Calculated properties

CrRh [Pmma] was studied in r2SCAN meta-GGA, where its plasma frequency ω_p equals 4.07 eV, its root mean square (RMS) electron velocity on the Fermi surface equals 3.14 ×10⁵ m/s, its product of electrical resistivity ρ and carrier mean free path λ equals 10.5 ×10⁻¹⁶ Ω m², its plasma frequency along the direction where it is lowest equals 3.24 eV, its largest intraband plasma frequency equals 4.58 eV and its product of bulk resistivity and mean free path (ρ_0λ) along the optimal axis equals 8.80 ×10⁻¹⁶ Ω m².
Cr3Ge [Pm-3n] was studied in r2SCAN meta-GGA, where its plasma frequency ω_p equals 2.73 eV, its root mean square (RMS) electron velocity on the Fermi surface equals 2.46 ×10⁵ m/s and its product of electrical resistivity ρ and carrier mean free path λ equals 16.6 ×10⁻¹⁶ Ω m².
VPd5Zn4 [P4/mmm, No. 123] was studied in r2SCAN meta-GGA, where its plasma frequency ω_p equals 3.74 eV, its root mean square (RMS) electron velocity on the Fermi surface equals 4.95 ×10⁵ m/s, its product of electrical resistivity ρ and carrier mean free path λ equals 18.7 ×10⁻¹⁶ Ω m², its plasma frequency along the direction where it is lowest equals 3.36 eV, its largest intraband plasma frequency equals 3.92 eV and its product of bulk resistivity and mean free path (ρ_0λ) along the optimal axis equals 16.9 ×10⁻¹⁶ Ω m².
Within r2SCAN meta-GGA, Sr2Pd2In [Immm, No. 71] is found to have a plasma frequency ω_p of 4.05 eV, a root mean square (RMS) electron velocity on the Fermi surface of 6.07 ×10⁵ m/s, a product of electrical resistivity ρ and carrier mean free path λ of 19.9 ×10⁻¹⁶ Ω m², a plasma frequency along the direction where it is lowest of 2.63 eV, a largest intraband plasma frequency of 5.39 eV and a product of bulk resistivity and mean free path (ρ_0λ) along the optimal axis of 12.7 ×10⁻¹⁶ Ω m².
Ca2In6Ga [Cmmm, No. 65] was studied in r2SCAN meta-GGA, where its plasma frequency ω_p equals 5.57 eV, its root mean square (RMS) electron velocity on the Fermi surface equals 8.41 ×10⁵ m/s, its product of electrical resistivity ρ and carrier mean free path λ equals 13.9 ×10⁻¹⁶ Ω m², its plasma frequency along the direction where it is lowest equals 5.05 eV, its largest intraband plasma frequency equals 6.44 eV and its product of bulk resistivity and mean free path (ρ_0λ) along the optimal axis equals 10.6 ×10⁻¹⁶ Ω m².
Within r2SCAN meta-GGA, Y3RuZn8 [R3m] is found to have a plasma frequency ω_p of 2.76 eV, a root mean square (RMS) electron velocity on the Fermi surface of 3.61 ×10⁵ m/s, a product of electrical resistivity ρ and carrier mean free path λ of 24.6 ×10⁻¹⁶ Ω m², a plasma frequency along the direction where it is lowest of 2.21 eV, a largest intraband plasma frequency of 3.00 eV and a product of bulk resistivity and mean free path (ρ_0λ) along the optimal axis of 20.9 ×10⁻¹⁶ Ω m².
Within r2SCAN meta-GGA, Ni5Rh5Pt2 [C2/m] is found to have a plasma frequency ω_p of 4.70 eV, a root mean square (RMS) electron velocity on the Fermi surface of 3.30 ×10⁵ m/s, a product of electrical resistivity ρ and carrier mean free path λ of 8.66 ×10⁻¹⁶ Ω m², a plasma frequency along the direction where it is lowest of 4.08 eV, a largest intraband plasma frequency of 4.99 eV and a product of bulk resistivity and mean free path (ρ_0λ) along the optimal axis of 7.61 ×10⁻¹⁶ Ω m².
Within r2SCAN meta-GGA, Sr2ZnGa [Fm-3m, No. 225] is found to have a plasma frequency ω_p of 4.81 eV, a root mean square (RMS) electron velocity on the Fermi surface of 5.76 ×10⁵ m/s and a product of electrical resistivity ρ and carrier mean free path λ of 13.9 ×10⁻¹⁶ Ω m².
MnCo5Ga4 [P4/mmm] was studied in r2SCAN meta-GGA, where its plasma frequency ω_p equals 3.91 eV, its root mean square (RMS) electron velocity on the Fermi surface equals 4.39 ×10⁵ m/s, its product of electrical resistivity ρ and carrier mean free path λ equals 14.9 ×10⁻¹⁶ Ω m², its plasma frequency along the direction where it is lowest equals 2.29 eV, its largest intraband plasma frequency equals 4.51 eV and its product of bulk resistivity and mean free path (ρ_0λ) along the optimal axis equals 11.3 ×10⁻¹⁶ Ω m².
Within r2SCAN meta-GGA, La2Sc2Si2O [I4/mmm, No. 139] is found to have a plasma frequency ω_p of 2.13 eV, a root mean square (RMS) electron velocity on the Fermi surface of 3.00 ×10⁵ m/s, a product of electrical resistivity ρ and carrier mean free path λ of 35.9 ×10⁻¹⁶ Ω m², a plasma frequency along the direction where it is lowest of 1.57 eV, a largest intraband plasma frequency of 2.36 eV and a product of bulk resistivity and mean free path (ρ_0λ) along the optimal axis of 30.9 ×10⁻¹⁶ Ω m².
Within r2SCAN meta-GGA, HfNbMoIr [F-43m, No. 216] is found to have a plasma frequency ω_p of 3.39 eV, a root mean square (RMS) electron velocity on the Fermi surface of 5.55 ×10⁵ m/s and a product of electrical resistivity ρ and carrier mean free path λ of 25.6 ×10⁻¹⁶ Ω m².
Gd2AuGe [Amm2, No. 38] was studied in r2SCAN meta-GGA, where its plasma frequency ω_p equals 2.77 eV, its root mean square (RMS) electron velocity on the Fermi surface equals 3.53 ×10⁵ m/s, its product of electrical resistivity ρ and carrier mean free path λ equals 25.0 ×10⁻¹⁶ Ω m², its plasma frequency along the direction where it is lowest equals 2.06 eV, its largest intraband plasma frequency equals 3.41 eV and its product of bulk resistivity and mean free path (ρ_0λ) along the optimal axis equals 19.7 ×10⁻¹⁶ Ω m².
Within r2SCAN meta-GGA, Ca2AuZn [Amm2, No. 38] is found to have a plasma frequency ω_p of 4.52 eV, a root mean square (RMS) electron velocity on the Fermi surface of 5.63 ×10⁵ m/s, a product of electrical resistivity ρ and carrier mean free path λ of 15.1 ×10⁻¹⁶ Ω m², a plasma frequency along the direction where it is lowest of 3.55 eV, a largest intraband plasma frequency of 5.49 eV and a product of bulk resistivity and mean free path (ρ_0λ) along the optimal axis of 11.0 ×10⁻¹⁶ Ω m².
Ni4Rh5 [I4/mmm, No. 139] was studied in r2SCAN meta-GGA, where its plasma frequency ω_p equals 4.94 eV, its root mean square (RMS) electron velocity on the Fermi surface equals 3.47 ×10⁵ m/s, its product of electrical resistivity ρ and carrier mean free path λ equals 8.30 ×10⁻¹⁶ Ω m², its plasma frequency along the direction where it is lowest equals 4.83 eV, its largest intraband plasma frequency equals 5.15 eV and its product of bulk resistivity and mean free path (ρ_0λ) along the optimal axis equals 7.32 ×10⁻¹⁶ Ω m².
Within r2SCAN meta-GGA, Cr4AlSiC2 [P-6m2, No. 187] is found to have a plasma frequency ω_p of 2.25 eV, a root mean square (RMS) electron velocity on the Fermi surface of 2.25 ×10⁵ m/s, a product of electrical resistivity ρ and carrier mean free path λ of 24.1 ×10⁻¹⁶ Ω m², a plasma frequency along the direction where it is lowest of 1.08 eV, a largest intraband plasma frequency of 2.65 eV and a product of bulk resistivity and mean free path (ρ_0λ) along the optimal axis of 17.9 ×10⁻¹⁶ Ω m².
Within r2SCAN meta-GGA, Sr3Ga3Al2 [Cmcm, No. 63] is found to have a plasma frequency ω_p of 2.45 eV, a root mean square (RMS) electron velocity on the Fermi surface of 4.45 ×10⁵ m/s, a product of electrical resistivity ρ and carrier mean free path λ of 37.8 ×10⁻¹⁶ Ω m², a plasma frequency along the direction where it is lowest of 1.60 eV, a largest intraband plasma frequency of 3.23 eV and a product of bulk resistivity and mean free path (ρ_0λ) along the optimal axis of 22.1 ×10⁻¹⁶ Ω m².